{"formula": "HfIn3", "sg": "I4/mmm, #139", "xc": "GGA-PBEsol", "cell volume V (16 atoms) [Å³]": 342.2}
{"formula": "Zr5S9Cl2", "sg": "C2/m", "xc": "r²SCAN", "cell volume (32 atoms) [Å³]": 804.2}
{"formula": "HfCuGe", "sg": "P-6m2, #187", "xc": "SevenNet-l3i5 (machine-learned potential)", "cell volume [Å³]": 48.98, "number of formula units Z": 1, "volume per atom [Å³]": 16.33}
{"formula": "Ba2NCl", "sg": "R-3m, #166", "xc": "vdW-DF2", "cell volume (hexagonal axes, Z = 3) [Å³]": 354.2}
{"formula": "Y3ThSb4", "sg": "Cmmm, #65", "xc": "r²SCAN+rVV10", "cell volume [Å³]": 482.9, "number of formula units Z": 2}
{"formula": "antipolar orthorhombic HfO2", "xc": "HSE06+D3", "unit-cell volume [Å³]": 260.4, "number of formula units Z": 8}
{"formula": "wurtzite MgSe", "sg": "P63mc", "xc": "PET-OMat-S (machine-learned potential)", "unit cell volume (4 atoms) [Å³]": 107.8, "volume per atom [Å³]": 26.95}
{"formula": "Y2PtZn", "sg": "Fm-3m, #225", "xc": "r²SCAN", "conventional cell volume [Å³]": 346.9, "number of formula units Z": 4}
{"formula": "Bi3MnNbO9", "sg": "P21", "xc": "PBE+U", "volume of the unit cell [Å³]": 379.1, "number of atoms in the cell": 28, "volume per atom [Å³]": 13.54}
{"formula": "Ru2Co4InAl", "sg": "R-3m", "xc": "MACE-MPA-0 (machine-learned potential)", "volume of the unit cell (hexagonal axes) [Å³]": 316.6, "number of atoms in the cell": 24}
{"formula": "WCuAl", "sg": "Fmmm, #69", "xc": "GGA-PBEsol", "volume of the unit cell [Å³]": 337.5, "number of formula units Z": 8}
{"formula": "TiMoN", "sg": "F222, #22", "xc": "r²SCAN", "unit cell volume [Å³]": 285.2, "number of formula units Z": 8, "volume per atom [Å³]": 11.88}